First-principles data

r2SCAN meta-GGA run on Nb2CrIr9 (P4/mmm) finished: plasma energy ħω_p = 4.94 eV, root mean square (RMS) electron velocity on the Fermi surface = 5.12 ×10⁵ m/s, bulk resistivity × electron mean free path = 11.6 ×10⁻¹⁶ Ω m², ωp,min = 4.31 eV, plasma frequency along the direction where it is highest = 5.22 eV, product of resistivity and electron mean free path along the most favourable axis = 10.5 ×10⁻¹⁶ Ω m²
r2SCAN meta-GGA run on orthorhombic YIrSn₂ (#63) finished: plasma energy ħω_p = 3.58 eV, root mean square (RMS) electron velocity on the Fermi surface = 5.18 ×10⁵ m/s, bulk resistivity × electron mean free path = 22.8 ×10⁻¹⁶ Ω m², ωp,min = 3.28 eV, plasma frequency along the direction where it is highest = 3.86 eV, product of resistivity and electron mean free path along the most favourable axis = 20.6 ×10⁻¹⁶ Ω m²
r2SCAN meta-GGA run on orthorhombic ScTi₅In₆ (#71) finished: plasma energy ħω_p = 2.66 eV, root mean square (RMS) electron velocity on the Fermi surface = 3.61 ×10⁵ m/s, bulk resistivity × electron mean free path = 27.9 ×10⁻¹⁶ Ω m², ωp,min = 1.90 eV, plasma frequency along the direction where it is highest = 3.21 eV, product of resistivity and electron mean free path along the most favourable axis = 19.0 ×10⁻¹⁶ Ω m²
r2SCAN meta-GGA run on hexagonal Hf₆NbSn₂ (#189) finished: plasma energy ħω_p = 2.35 eV, root mean square (RMS) electron velocity on the Fermi surface = 3.16 ×10⁵ m/s, bulk resistivity × electron mean free path = 30.1 ×10⁻¹⁶ Ω m², ωp,min = 1.78 eV, plasma frequency along the direction where it is highest = 3.20 eV, product of resistivity and electron mean free path along the most favourable axis = 16.3 ×10⁻¹⁶ Ω m²
r2SCAN meta-GGA run on tetragonal Ca₂Rh₅B₂Bi (#127) finished: plasma energy ħω_p = 2.79 eV, root mean square (RMS) electron velocity on the Fermi surface = 3.32 ×10⁵ m/s, bulk resistivity × electron mean free path = 24.1 ×10⁻¹⁶ Ω m², ωp,min = 2.61 eV, plasma frequency along the direction where it is highest = 3.14 eV, product of resistivity and electron mean free path along the most favourable axis = 17.8 ×10⁻¹⁶ Ω m²
r2SCAN meta-GGA run on monoclinic Ba₈SrMg₂ (#12) finished: plasma energy ħω_p = 1.28 eV, root mean square (RMS) electron velocity on the Fermi surface = 1.85 ×10⁵ m/s, bulk resistivity × electron mean free path = 60.0 ×10⁻¹⁶ Ω m², ωp,min = 1.19 eV, plasma frequency along the direction where it is highest = 1.36 eV, product of resistivity and electron mean free path along the most favourable axis = 53.7 ×10⁻¹⁶ Ω m²
r2SCAN meta-GGA run on cubic ScCoPtAl (#216) finished: plasma energy ħω_p = 4.11 eV, root mean square (RMS) electron velocity on the Fermi surface = 5.82 ×10⁵ m/s, bulk resistivity × electron mean free path = 17.8 ×10⁻¹⁶ Ω m²
r2SCAN meta-GGA run on rhombohedral YNiCu₂ (#160) finished: plasma energy ħω_p = 4.74 eV, root mean square (RMS) electron velocity on the Fermi surface = 5.36 ×10⁵ m/s, bulk resistivity × electron mean free path = 12.2 ×10⁻¹⁶ Ω m², ωp,min = 3.40 eV, plasma frequency along the direction where it is highest = 5.28 eV, product of resistivity and electron mean free path along the most favourable axis = 10.1 ×10⁻¹⁶ Ω m²
r2SCAN meta-GGA run on tetragonal BaRuZnP (#129) finished: plasma energy ħω_p = 3.80 eV, root mean square (RMS) electron velocity on the Fermi surface = 5.44 ×10⁵ m/s, bulk resistivity × electron mean free path = 21.1 ×10⁻¹⁶ Ω m², ωp,min = 1.56 eV, plasma frequency along the direction where it is highest = 4.52 eV, product of resistivity and electron mean free path along the most favourable axis = 15.3 ×10⁻¹⁶ Ω m²
r2SCAN meta-GGA run on FeAs (P63/mmc) finished: plasma energy ħω_p = 2.31 eV, root mean square (RMS) electron velocity on the Fermi surface = 2.48 ×10⁵ m/s, bulk resistivity × electron mean free path = 25.9 ×10⁻¹⁶ Ω m², ωp,min = 2.05 eV, plasma frequency along the direction where it is highest = 2.42 eV, product of resistivity and electron mean free path along the most favourable axis = 24.4 ×10⁻¹⁶ Ω m²
r2SCAN+rVV10 run on orthorhombic RhBi₂ (#58) finished: plasma energy ħω_p = 3.67 eV, root mean square (RMS) electron velocity on the Fermi surface = 6.50 ×10⁵ m/s, bulk resistivity × electron mean free path = 24.4 ×10⁻¹⁶ Ω m², ωp,min = 3.18 eV, plasma frequency along the direction where it is highest = 4.48 eV, product of resistivity and electron mean free path along the most favourable axis = 16.0 ×10⁻¹⁶ Ω m²
r2SCAN+rVV10 run on monoclinic Pt₂IrTe₆ (#12) finished: plasma energy ħω_p = 2.31 eV, root mean square (RMS) electron velocity on the Fermi surface = 4.01 ×10⁵ m/s, bulk resistivity × electron mean free path = 42.3 ×10⁻¹⁶ Ω m², ωp,min = 1.75 eV, plasma frequency along the direction where it is highest = 2.82 eV, product of resistivity and electron mean free path along the most favourable axis = 29.7 ×10⁻¹⁶ Ω m²